Simulation summary

Ce1 Na4 S8 Y3 in R-3m by r2SCAN -> ⟨V_Bader⟩(Na) 9.5 Å3, ⟨V_Bader⟩(Ce) 19.8 Å3, ⟨V_Bader⟩(Y) 14.5 Å3, ⟨V_Bader⟩(S) 33.8 Å3
YGa4 in P21/m by r2SCAN -> Y 4d orbital occupancy per atom 2.1, occupied Y 4d band center relative to the Fermi level -2.28 eV, Ga 4s orbital occupancy per atom 1.0, occupied Ga 4s band center relative to the Fermi level -7.03 eV, Ga 4p orbital occupancy per atom 2.2, occupied Ga 4p band center relative to the Fermi level -3.59 eV
Ba4 I5 Sb1 in C2/m by r2SCAN -> cell volume per atom 52 Å³/atom
Ca2 O6 Sn1 Zr1 in R3 by r2SCAN -> mean net atomic charge of Ca from Bader analysis 1.60 e, mean net atomic charge of Zr from Bader analysis 2.65 e, mean net atomic charge of Sn from Bader analysis 2.57 e, mean net atomic charge of O from Bader analysis -1.40 e
PbInNpBr6 in P-31c by r2SCAN+U -> mass density 4.85 g cm⁻³
Nb1 Te4 in P4/mcc, [001] axis strained uniaxially by +2.25% by r2SCAN -> theoretical energy gap 0.0 eV; vs measured: unstrained Nb1 Te4 (P4/mcc): band gap = 0 eV (metallic, no gap)
4H-SiC, Ga_Si-Ge_Si pair by HSE06 -> magnetic moment (q = 0) 1 μ_B, magnetic moment (q = -1) 0 μ_B
Br2 S2 Zr1 in C2/m, biaxially strained by +1% in the (001) plane by r2SCAN+D3(BJ) (remark: without LO-TO splitting) -> highest phonon wavenumber at q = 0 (without LO–TO splitting) 556 1/cm
Al3 Au2 Ni1 Sc2 Zr1(010) surface in Amm2, d_slab = 18.7 Å by optB86b-vdW -> vacuum work function 3.9 eV
wolframite-type MgMoO4 in P2/c, (11-1) surface by r2SCAN -> γ_surf 0.8 J/m²
Sb6GaP4As3 in R3m, on the lattice of In6GaP4As3 by PBEsol -> theoretical energy gap 0.0 eV
TaNbAsP3 in P1 by HSE06 -> theoretical energy gap 0.0 eV